Computed values

Task: estimate the DFT-r2SCAN result for Gd₂CI (P6₃/mmc).
Answer: energy above hull 0.0 meV/atom, cohesive energy 5.13 eV/atom, states at Fermi level 0.26 per eV per atom, unenhanced Sommerfeld coefficient 2.44 mJ/(mol K²), density 7.98 g/cm³ and formation energy with spin-orbit coupling -0.897 eV/atom

Task: estimate the DFT-r2SCAN result for La2Pd3Ge3 (Pmmn).
Answer: energy above hull 0.0 meV/atom, cohesive energy 4.92 eV/atom, states at Fermi level 0.54 per eV per atom, unenhanced Sommerfeld coefficient 10.16 mJ/(mol K²) and density 8.14 g/cm³

Task: estimate the DFT-r2SCAN result for GaNiFe₂ (P4/mmm).
Answer: energy above hull 38 meV/atom, cohesive energy 4.38 eV/atom, states at Fermi level 0.69 per eV per atom, unenhanced Sommerfeld coefficient 6.56 mJ/(mol K²) and density 8.37 g/cm³

Task: estimate the DFT-r2SCAN result for YScInAl (P4mm).
Answer: energy above hull 70 meV/atom, cohesive energy 4.02 eV/atom, states at Fermi level 0.45 per eV per atom, unenhanced Sommerfeld coefficient 4.24 mJ/(mol K²) and density 5.01 g/cm³

Q: What does DFT-r2SCAN give for AlPtSr₂O₆ (R3̄m)?
A: The energy above hull is 41 meV/atom, the cohesive energy is 5.29 eV/atom, the states at Fermi level is 0.20 per eV per atom, the unenhanced Sommerfeld coefficient is 4.8 mJ/(mol K²), the density is 6.70 g/cm³ and the formation energy with spin-orbit coupling is -2.315 eV/atom.

Task: estimate the r²SCAN+U result for ZnNiTi(PO4)3 (R3c).
Answer: energy above hull 75 meV/atom, states at Fermi level 0.09 per eV per atom, unenhanced Sommerfeld coefficient 3.6 mJ/(mol K²) and density 3.55 g/cm³

Task: estimate the DFT-r2SCAN result for Ca2CuIn (P4/mmm).
Answer: energy above hull 102 meV/atom, cohesive energy 2.89 eV/atom, states at Fermi level 0.63 per eV per atom, unenhanced Sommerfeld coefficient 5.92 mJ/(mol K²) and density 4.28 g/cm³

Task: estimate the DFT-r2SCAN result for Sc₄AuSe₃ (P2/c).
Answer: energy above hull 38 meV/atom, cohesive energy 4.94 eV/atom, states at Fermi level 0.52 per eV per atom, unenhanced Sommerfeld coefficient 9.84 mJ/(mol K²), density 6.12 g/cm³ and formation energy with spin-orbit coupling -1.568 eV/atom

Task: estimate the DFT-r2SCAN result for Fe₃MnSc₂ (P6₃/mmc).
Answer: energy above hull 73 meV/atom, cohesive energy 4.30 eV/atom, states at Fermi level 0.78 per eV per atom, unenhanced Sommerfeld coefficient 10.98 mJ/(mol K²) and density 5.78 g/cm³

Task: estimate the DFT-r2SCAN result for Ni₇Si₃ (C2/m).
Answer: energy above hull 32 meV/atom, cohesive energy 5.12 eV/atom, states at Fermi level 0.52 per eV per atom, unenhanced Sommerfeld coefficient 12.4 mJ/(mol K²) and density 7.76 g/cm³

Q: What does DFT-r2SCAN give for Ga₆Ni₄Y (P6̄m2)?
A: The energy above hull is 59 meV/atom, the cohesive energy is 4.08 eV/atom, the states at Fermi level is 0.45 per eV per atom, the unenhanced Sommerfeld coefficient is 11.8 mJ/(mol K²) and the density is 7.74 g/cm³.

Q: What does DFT-r2SCAN give for Sc₅Se₅S₂ (C2/m)?
A: The energy above hull is 74 meV/atom, the cohesive energy is 5.19 eV/atom, the states at Fermi level is 0.20 per eV per atom, the unenhanced Sommerfeld coefficient is 5.8 mJ/(mol K²) and the density is 4.44 g/cm³.